First-principles data

r2SCAN+rVV10 run on monoclinic Y4Te3Se2S2 in C2/m, No. 12 finished: volume of the conventional unit cell = 628.1 Å³, number of formula units Z = 2
r2SCAN+D3(BJ) run on hcp sodium finished: volume of the conventional unit cell (2 atoms) = 72.62 Å³
SevenNet-0 (machine-learned potential) run on tetragonal Tl2NbO3F in I4mm, No. 107 finished: cell volume (14 atoms) = 250.2 Å³
r²SCAN run on tetragonal SrAgSCl in P4/nmm, No. 129 finished: unit cell volume = 184.6 Å³, number of atoms in the cell = 8, volume per atom = 23.07 Å³
PBEsol run on tetragonal Mg2SnGeP4 in I-4, No. 82 finished: volume of the conventional unit cell = 373.9 Å³, number of atoms in the cell = 16
LDA run on NaCl-type vanadium monohydride finished: conventional cell volume (Z = 4) = 58.07 Å³
PBE+D3(BJ) run on monoclinic Cd6TeS3Se2 in Cm, No. 8 finished: volume of the conventional unit cell (Z = 2) = 675.8 Å³, volume per atom = 28.16 Å³
r2SCAN+rVV10 run on rhombohedral Sc2SbAs in R-3m, No. 166 finished: unit cell volume (hexagonal axes) = 271.4 Å³, number of atoms in the cell = 12
r2SCAN+D4 run on In2Ga2Se5Te in Cm finished: unit-cell volume = 540.5 Å³, number of formula units Z = 2
PET-OMat-S (machine-learned potential) run on hexagonal CaBSi in P-6m2, No. 187 finished: conventional cell volume = 48.16 Å³, number of formula units Z = 1, volume per atom = 16.05 Å³
SevenNet-0 (machine-learned potential) run on tetragonal tantalum arsenide in I41md, No. 109 finished: cell volume (Z = 4) = 141.5 Å³
optB86b-vdW run on cubic CdZrIrNi in F-43m, No. 216 finished: volume of the conventional unit cell = 261.8 Å³, number of atoms in the cell = 16